First-principles data

Formula	Space group	Functional	Remark	Result
NbHf$_3$CN$_3$	P3m1	r2SCAN meta-GGA	-	conventional cell volume (Z = 1) 92.61 Å³
rocksalt ZnSe	-	r2SCAN meta-GGA	-	conventional cell volume 150.3 Å³; number of formula units Z 4
VSiO$_3$	R$\bar{3}$	r2SCAN meta-GGA	-	conventional cell volume (hexagonal axes, Z = 6) 271.8 Å³; volume per atom 9.060 Å³
SnCr$_2$Se$_5$	Cmc2$_1$	r2SCAN+rVV10	-	conventional cell volume (64 atoms) 1439 Å³
Ta$_6$Ca$_4$O$_{19}$	I23	r2SCAN meta-GGA	-	conventional cell volume (Z = 2) 793.4 Å³
ordered PbSe$_{0.5}$Te$_{0.5}$	Pmc2$_1$	r2SCAN meta-GGA	doubtful: it relaxed to a cell whose proportions differ from the given one's by over 8%	conventional cell volume (8 atoms) 312.9 Å³
ordered Hf$_{0.25}$Zr$_{0.75}$TaN	I4mm	r2SCAN meta-GGA	-	conventional cell volume (24 atoms) 345.0 Å³; volume per atom 14.37 Å³
VSnHfTe$_6$	P3m1	PBE+D3(BJ)	-	conventional cell volume 250.6 Å³; number of atoms in the cell 9